Computed values

Calculations on Ga on Zr's site next to La on Zr's site in monoclinic ZrO2 [P21/c] with DFT-HSE06 yield an E_b (positive if bound) for E_F = E_v + E_g/2 of 0.29 eV and an E_b (positive if bound) for n-type limit, E_F = E_c of 0.29 eV. With DFT-HSE06, we obtain for a substitutional Si impurity at the Y site paired with a vacant Y site (SiY–VY) in cubic Y₂O₃ (remark: the host may rearrange around Si_Y–v_Y(0)) an E_b (positive if bound) for neutral pair from neutral constituents of 4.48 eV. Calculations on a substitutional C impurity at the O site paired with a substitutional C impurity at the O site (CO–CO) in cubic In₂O₃ with DFT-r2SCAN (remark: a level of C_O–C_O may be missing) yield an E_b (positive if bound) for C_O²⁺ + C_O²⁺ -> (C_O-C_O)⁴⁺ of 3.20 eV. Calculations on a substitutional As impurity at the N site paired with a F interstitial defect (As_N–Fᵢ) in GaN with DFT-HSE06 (remark: As_N–F_i can rearrange into a lower defect; the host may rearrange around As_N–F_i(+3); F_i can rearrange into a lower defect) yield an E_b (positive if bound) for As_N⁺ + Fᵢ⁺ + h⁺ -> (As_N-Fᵢ)³⁺ of 2.71 eV. Calculations on Y on Al's site next to a vacancy of N in wurtzite AlN [P63mc] with DFT-HSE06 yield an E_b (positive if bound) for Y_Al⁰ + Va_N³⁺ -> (Y_Al-Va_N)³⁺ of 1.15 eV, an E_b (positive if bound) for Y_Al⁰ + Va_N²⁺ -> (Y_Al-Va_N)²⁺ of 1.14 eV, an E_b (positive if bound) for Y_Al⁰ + Va_N⁺ -> (Y_Al-Va_N)⁺ of 0.83 eV, an E_b (positive if bound) for Y_Al⁰ + Va_N⁰ -> (Y_Al-Va_N)⁰ of 1.31 eV, an E_b (positive if bound) for Y_Al⁰ + Va_N⁻ -> (Y_Al-Va_N)⁻ of 1.74 eV and an E_b (positive if bound) for Y_Al⁰ + Va_N²⁻ -> (Y_Al-Va_N)²⁻ of 1.96 eV. With DFT-r2SCAN, we obtain for a sulfur–zinc divacancy (VS–VZn) in zinc blende ZnS [No. 216] an E_b (positive if bound) for Va_S²⁺ + Va_Zn²⁻ -> (Va_S-Va_Zn)⁰ of 2.35 eV and an E_b (positive if bound) for Va_S⁰ + Va_Zn²⁻ -> (Va_S-Va_Zn)²⁻ of 0.99 eV. With DFT-HSE06, we obtain for a vacancy of C next to a vacancy of Si in 3C-SiC [F-43m] (remark: v_Si can rearrange into a lower defect) an E_b (positive if bound) for E_F = E_v + E_g/2 of 2.96 eV, an E_b (positive if bound) for n-type limit, E_F = E_c of 3.57 eV and an E_b (positive if bound) for neutral pair from neutral constituents of 4.29 eV. With DFT-r2SCAN, we obtain for a substitutional Sr impurity at the Hf site paired with a substitutional Ta impurity at the Hf site (SrHf–TaHf) in HfO₂ [No. 29] (remark: some electrons of Sr_Hf–Ta_Hf(-5) may be the host's own; Sr_Hf–Ta_Hf(-5) may not be converged; some electrons of Ta_Hf(-3) may be the host's own) an E_b (positive if bound) for Sr_Hf²⁻ + Ta_Hf³⁻ -> (Sr_Hf-Ta_Hf)⁵⁻ of -0.51 eV. With DFT-HSE06, we obtain for a substitutional N impurity at the O site paired with a vacant O site (NO–VO) in alpha-Al₂O₃ an E_b (positive if bound) for E_F = E_v + E_g/2 of 0.88 eV, an E_b (positive if bound) for n-type limit, E_F = E_c of -0.20 eV and an E_b (positive if bound) for neutral pair from neutral constituents of 1.96 eV. Calculations on a Li interstitial defect paired with an O interstitial defect (Liᵢ–Oᵢ) in Si with DFT-HSE06 yield an E_b (positive if bound) for Liᵢ⁺ + Oᵢ⁰ -> (Liᵢ-Oᵢ)⁺ of 0.40 eV. Calculations on a substitutional F impurity at the O site paired with a substitutional Y impurity at the Hf site (FO–YHf) in zircon-type HfSiO₄ with DFT-r2SCAN (remark: the host may rearrange around F_O–Y_Hf(-2); the host may rearrange around F_O(-1)) yield an E_b (positive if bound) for F_O⁻ + Y_Hf⁻ -> (F_O-Y_Hf)²⁻ of -0.11 eV. Calculations on F on O's site next to a vacancy of Mg in MgO [Fm-3m] with DFT-HSE06 yield an E_b (positive if bound) for p-type limit, E_F = E_v of 0.33 eV, an E_b (positive if bound) for E_F = E_v + E_g/2 of 1.45 eV, an E_b (positive if bound) for n-type limit, E_F = E_c of 1.45 eV and an E_b (positive if bound) for neutral pair from neutral constituents of 6.93 eV. Calculations on a substitutional Li impurity at the Zn site paired with a vacant Ga site (LiZn–VGa) in InGaZnO₄ [No. 10] (alloy with ordered site occupancy) with DFT-r2SCAN (remark: the host may rearrange around Li_Zn–v_Ga(-1); Li_Zn–v_Ga can rearrange into a lower defect; the host may rearrange around v_Ga(0); v_Ga can rearrange into a lower defect) yield an E_b (positive if bound) for Li_Zn⁻ + Va_Ga⁰ -> (Li_Zn-Va_Ga)⁻ of 0.46 eV. Calculations on a vacant Sn site paired with a H interstitial defect (Va_Sn–Hᵢ) in rutile SnO₂ with DFT-HSE06 (remark: v_Sn–H_i can rearrange into a lower defect; v_Sn(-4) may not be converged; v_Sn can rearrange into a lower defect) yield an E_b (positive if bound) for Va_Sn⁴⁻ + Hᵢ⁺ -> (Va_Sn-Hᵢ)³⁻ of 3.37 eV. Calculations on a substitutional C impurity at the Si site paired with a substitutional Zr impurity at the Si site (CSi–ZrSi) in α-quartz SiO₂ with PBE0 yield an E_b (positive if bound) for C_Si⁺ + Zr_Si⁰ -> (C_Si-Zr_Si)⁺ of 1.02 eV, an E_b (positive if bound) for C_Si⁰ + Zr_Si⁰ -> (C_Si-Zr_Si)⁰ of 0.66 eV and an E_b (positive if bound) for C_Si⁰ + Zr_Si⁻ -> (C_Si-Zr_Si)⁻ of 1.74 eV. Calculations on a substitutional Na impurity at the Zn site paired with a vacant O site (NaZn–VO) in ZnO with DFT-HSE06 (remark: a level of Na_Zn may be missing) yield an E_b (positive if bound) for Na_Zn⁻ + Va_O²⁺ -> (Na_Zn-Va_O)⁺ of 1.31 eV and an E_b (positive if bound) for Na_Zn⁻ + Va_O⁰ -> (Na_Zn-Va_O)⁻ of 0.24 eV.